{"formula": "monoclinic Ag3TaO4", "sg": "C2/c", "xc": "r2SCAN shifted to the HSE06 gap", "refractive index at long wavelengths": 2.20, "electronic permittivity": 4.84, "refractive index at 589 nm": 2.33, "birefringence at long wavelengths": 0.078, "birefringence at 589 nm": 0.155, "onset of direct absorption at 1 per μm [eV]": 2.56}
{"formula": "triclinic C12H14Cl2N2O8", "sg": "P-1", "xc": "r2SCAN+rVV10 shifted to the HSE06 gap", "refractive index at long wavelengths": 1.68, "electronic permittivity": 2.82, "refractive index at 589 nm": 1.71, "birefringence at long wavelengths": 0.228, "birefringence at 589 nm": 0.251, "Abbe number": 34}